DFT results

CsSnSb (Pnma)
functional: r²SCAN
volume: 47.2 Å³ per atom

COS (R3m)
functional: rVV10
volume: 19.9 Å³ per atom